GaAs/In₀.₄₃₇₅Al₀.₄₃₇₅Ga₀.₁₂₅P interface on GaAs(001) by HSE06+SOC -> barrier height for holes going from the first layer to the second layer 0.724 eV, computed Eg(first layer) 1.304 eV, computed Eg(second layer) 2.164 eV
AlGaAs (Al fraction 0.375)/Ge interface on Ge(110) by HSE06+SOC -> barrier height for holes going from the first layer to the second layer -0.839 eV, computed Eg(first layer) 1.813 eV, computed Eg(second layer) 0.716 eV